At the HSE level, Tl2TcCl6 in Fm-3m shows a calculated band gap of 2.75 eV. At the r2SCAN+SOC level, CoMgTeO₆ in #149 shows a magnetic anisotropy constant of 0.19 MJ/m³ and a magnetic anisotropy energy of 0.11 meV per magnetic atom. At the r²SCAN level, Y2Pt2Ge in C2/c shows a mean interband ε2 from 800 to 2500 nm of 37. According to GGA-PBEsol, InHfTi in #129 (using the ScHfIn cell parameters) has a density of states within about 0.2 eV of the Fermi level of 1.077 states/eV per atom. At the HSE level, Asᵢ in Ga₂₇As₂₆N in #1 shows a transition level above valence band (+1/0) of 0.08 eV and a transition level below conduction band (+1/0) of 0.99 eV. At the r²SCAN level, V6FeCo in P4/mmm shows a Curie temperature of 443 K and a Curie Weiss temperature of -1220 K. According to GGA-PBEsol, Ba5SSe4 in Immm (+1.6% uniaxial strain along [010]) has a lowest optical phonon at the zone centre (negative if imaginary) of 48.34 cm⁻¹, a mean electronic relative permittivity of 5.362 and a long-wavelength refractive index (mean over directions) of 2.316. At the r²SCAN level, triplite LiCuSO₄F shows a rms displacement at 298 K (Li, a) of 0.132 Å, a rms displacement at 298 K (Li, b) of 0.183 Å, a rms displacement at 298 K (Li, c) of 0.147 Å, a rms displacement at 298 K (Cu, a) of 0.089 Å, a rms displacement at 298 K (Cu, b) of 0.077 Å and a rms displacement at 298 K (Cu, c) of 0.106 Å.